With MPB, on r²SCAN with the gap of HSE06, we obtain for spinel ZnIn2O4 a least pitch of two waveguides at 633 nm of 1148 nm.